Calculated properties

GaPbIO6 (P312) by PBEsol => cell volume 124.8 Å³, number of formula units Z 1
LiMn2AsO6 (#146) by r2SCAN+U => cell volume (hexagonal axes) 301.2 Å³, number of atoms in the cell 30
Cs4Ag3AuO4 (#42) by PBE+D3(BJ) => cell volume 1296 Å³, number of atoms in the cell 48
Mg2Zn3SeS4 (#8) by r2SCAN+rVV10 => cell volume (20 atoms) 423.8 Å³, volume per atom 21.19 Å³